compound  symmetry  system  functional  ε(0)
GaSnAgF6  P3  +3% biaxial strain in the (0001) plane  GGA-PBEsol  18.9